r²SCAN run on Ca₂Ga₂Se₂S₃ [#61] finished: total magnetic moment = 0.00 μB/formula unit
r²SCAN run on Li₂Au₅Al [#55] finished: total magnetic moment = 0.00 μB/formula unit
r²SCAN run on TaW₂Pd [#123] finished: total magnetic moment = 0.00 μB/formula unit
r²SCAN run on Ca₅As₄P₄ [#12] finished: total magnetic moment = 0.00 μB/formula unit
r²SCAN run on TiAu2Al5 [Pmma] finished: total magnetic moment = 0.00 μB/formula unit
r²SCAN run on Li₂FePd₃ [#65] finished: total magnetic moment = 4.00 μB/formula unit
r²SCAN run on LuFe₁₀Ge₂ [#71] finished: total magnetic moment = 25.05 μB/formula unit
r²SCAN run on V2MoO6 [P21/c] finished: total magnetic moment = 4.00 μB/formula unit
r²SCAN run on Sc₄CSb₂ [#139] (remark: the magnetic order is undecided) finished: total magnetic moment = 1.20 μB/formula unit
PBEsol run on La₂BiO₂ [#139] finished: total magnetic moment = 0.00 μB/formula unit
LDA run on InCr₄NiSe₈ [#216] (remark: doubtful; other calculations of this phase find no net moment) finished: total magnetic moment = 10.86 μB/formula unit
PBE+U run on V₅Ag₇O₁₂ [#5] (remark: another spin order may be lower) finished: total magnetic moment = 7.99 μB/formula unit
r²SCAN run on Li₃B₄C₄ [#10] finished: total magnetic moment = 0.00 μB/formula unit
PBEsol run on La₄As₃ [#220] finished: total magnetic moment = 0.00 μB/formula unit
r²SCAN run on ScMgPdCu [#129] finished: total magnetic moment = 0.00 μB/formula unit
PBEsol run on NdVGe₃ [#194] (remark: 4f moments left out) finished: total magnetic moment = 0.00 μB/formula unit